Simulation summary

With PBEsol+DMFT, we obtain for Rh4MnNiSe12 (P-1) a Sommerfeld coefficient of 44.53 mJ/(mol K²).
With PBEsol+DMFT, we obtain for Cd1 Co2 Nd1 (Pmma) a Sommerfeld coefficient of 50.16 mJ/(mol K²).
With PBEsol+DMFT, we obtain for Ni3 Sb1 (P6_3/mmc) a Sommerfeld coefficient of 11.936 mJ/(mol K²).
With PBEsol+DMFT, we obtain for Ga1 Mn2 Ti1 (P4/mmm) a Sommerfeld coefficient of 66.92 mJ/(mol K²).
Calculations on La1 O3 Ti1 (P6_3/mmc) with PBEsol+DMFT yield a Sommerfeld coefficient of 17.935 mJ/(mol K²).
With PBEsol+DMFT, we obtain for B6 Nb2 Y1 (P6/mmm) a Sommerfeld coefficient of 5.319 mJ/(mol K²).
With PBEsol+DMFT, we obtain for Co1 Cr1 Mn2 Ta2 (C2/m) a Sommerfeld coefficient of 23.412 mJ/(mol K²).
Calculations on Co3 Ni4 (R3) (+1.5% shear strain between [1-100] and [0001]) with PBEsol+DMFT yield a Sommerfeld coefficient of 129.29 mJ/(mol K²).
With PBEsol+DMFT, we obtain for V4ZnAlN2 (P-6m2) a Sommerfeld coefficient of 14.856 mJ/(mol K²).
Calculations on Co1 Mo1 Ti1 W1 (Imm2) (-0.5% uniaxial strain along [010]) with PBEsol+DMFT yield a Sommerfeld coefficient of 14.868 mJ/(mol K²).
With PBEsol+DMFT, we obtain for VPtS2Se2 (C2/m) a Sommerfeld coefficient of 15.810 mJ/(mol K²).
With PBEsol+DMFT, we obtain for TiVN2 (R-3m) (+2.4% uniaxial strain along [11-20]) a Sommerfeld coefficient of 9.304 mJ/(mol K²).